Computed values

KBC4O8 [Cmcm]
functional: DFT-r2SCAN
bulk-to-shear modulus ratio: 1.86
vl: 3.79 km/s
transverse sound velocity: 2.12 km/s
average sound velocity: 2.36 km/s
θD: 297 K
minimum lattice thermal conductivity: 0.80 W/m·K

beta-Al2TiO5 [Cmcm, No. 63]
functional: DFT-r2SCAN
bulk-to-shear modulus ratio: 1.93
vl: 9.59 km/s
transverse sound velocity: 5.31 km/s
average sound velocity: 5.91 km/s
θD: 813 K
minimum lattice thermal conductivity: 2.4 W/m·K